BaN2 in C2/c | PBEsol | unit cell volume (Z = 4): 213.0 Å³
trigonal CsLiZnF6 in P312 | HSE06 | cell volume: 153.0 Å³ | number of atoms in the cell: 9
monoclinic Al4TeSeS2 in Cm | LDA | volume of the conventional unit cell: 380.4 Å³ | number of atoms in the cell: 16
Hg4S2SeTe in Pmmm | r²SCAN | unit cell volume: 189.7 Å³ | number of formula units Z: 1
hexagonal Ti4SiB6 in P-6m2 | r²SCAN | volume of the unit cell (11 atoms): 107.6 Å³
YZr2NbO8 in I-42m | r²SCAN | unit cell volume: 283.4 Å³ | number of formula units Z: 2
Fe10Al6B in P-31m | r²SCAN | conventional cell volume: 207.4 Å³ | number of formula units Z: 1
cubic Sr2TiAlO6 in Fm-3m | PET-OMAD-S (machine-learned potential) | unit cell volume (Z = 4): 452.6 Å³
trigonal CaScMg6B4 in P3m1 | r²SCAN | unit-cell volume (Z = 1): 201.8 Å³ | volume per atom: 16.82 Å³
tetragonal Li2TlI2Cl in I-42m | HISS | conventional cell volume (24 atoms): 743.0 Å³
rhombohedral Sn3GeO4 in R3 | PET-OMat-S (machine-learned potential) | cell volume V (hexagonal axes): 431.3 Å³ | number of formula units Z: 3
orthorhombic Ca4N2S in Cmcm | r2SCAN+rVV10 | cell volume V: 524.4 Å³ | number of formula units Z: 4 | volume per atom: 18.73 Å³
tetragonal VTiRh6 in P4/mmm | r²SCAN | unit cell volume: 109.4 Å³ | number of atoms in the cell: 8
VO2F in Cc | r2SCAN+rVV10 | cell volume (Z = 4): 186.7 Å³ | volume per atom: 11.67 Å³
orthorhombic SiC (carborundum) in Pmn21 | PBE | cell volume: 171.4 Å³ | number of formula units Z: 8 | volume per atom: 10.71 Å³
double perovskite Sr2CoNbO6 in Fm-3m | PBEsol | cell volume (Z = 4): 459.9 Å³ | volume per atom: 11.50 Å³
Pt4Pd3In in I4/mmm | r2SCAN+D3(BJ)-ATM+SOC | unit cell volume: 247.2 Å³ | number of atoms in the cell: 16 | volume per atom: 15.45 Å³
Rb2W2O3(O2)4·3H2O in P-1 | r²SCAN | conventional cell volume: 588.5 Å³ | number of formula units Z: 2 | volume per atom: 12.26 Å³
monoclinic Sr2FeNbO6 (strontium iron niobate) in C2/m | SevenNet-0 (machine-learned potential) (remark: not the ground state) | cell volume (20 atoms): 259.2 Å³
triclinic Li5Cu3Ti3GeO12 in P-1 | r2SCANh | volume of the unit cell: 468.0 Å³ | number of formula units Z: 2
Ba2PbSnO6 in P4/mmm | PET-OMAD-S (machine-learned potential) | unit cell volume (Z = 1): 149.3 Å³ | volume per atom: 14.93 Å³
tetragonal Zr2HfIn3 in P4/mmm | HSE06 | volume of the unit cell (6 atoms): 130.3 Å³
spinel LiTi2O4 in Fd-3m | r2SCAN+rVV10 | volume of the conventional unit cell (56 atoms): 585.2 Å³ | volume per atom: 10.45 Å³
m-lithium zirconium oxide | PBE | conventional cell volume: 249.1 Å³ | number of formula units Z: 4
monoclinic MgFeVMo3O14 in P21 | r2SCAN+U | volume of the unit cell (40 atoms): 589.6 Å³ | volume per atom: 14.74 Å³
tetragonal MgHfIr2 in P4/mmm | r²SCAN | unit cell volume: 64.36 Å³ | number of atoms in the cell: 4 | volume per atom: 16.09 Å³
rhombohedral RbScS2 in R-3m | optB88-vdW | cell volume (hexagonal axes): 291.9 Å³ | number of atoms in the cell: 12
orthorhombic TiIrCoNi in Pmmm | PBEsol | cell volume: 48.84 Å³ | number of atoms in the cell: 4 | volume per atom: 12.21 Å³
tetragonal Zr4CrC2N3 in I4/mmm | r²SCAN | cell volume V: 240.8 Å³ | number of atoms in the cell: 20 | volume per atom: 12.04 Å³
hexagonal palladium monotelluride | MACE-MPA-0 (machine-learned potential) | cell volume V: 89.61 Å³ | number of atoms in the cell: 4
orthorhombic Bi2O2S (bismuth oxysulphide) in Fmmm | LAK | volume of the unit cell: 371.1 Å³ | number of atoms in the cell: 20 | volume per atom: 18.55 Å³
monoclinic YTeS in Cm | MACE-MPA-0 (machine-learned potential) | unit cell volume (Z = 4): 352.5 Å³ | volume per atom: 29.37 Å³